crystal; symmetry; functional; result
AcBrO; P4/nmm, tetragonal; r²SCAN; constant-volume specific heat capacity at 298 K 0.212 J/g·K
GeO₄Si; I4̄, tetragonal; HSE06, with r2SCAN's spin-orbit correction; theoretical energy gap of the photodiode's absorbing layer 6.80 eV